When Zr3GeO8(001) (I-42m) on a TiC(100) (Fm-3m) substrate is calculated with r²SCAN+rVV10 (remark: this method missed its lab check), the static permittivity of the film along the normal is 15.7.